Simulation summary

monoclinic Mg₃Hf₂ZrN₆ [C2/m], (131) surface, top layer Mg₃Hf₂ZrN₆, then Mg₃Hf₂ZrN₆, from the bulk band edges / HSE06 hybrid DFT / surface EA 2.58 eV